First-principles data

Pb3Ge5 [Cm, #8] / PET-MAD-S 1.6 (machine-learned potential) / unit cell volume: 477.1 Å³ / number of formula units Z: 2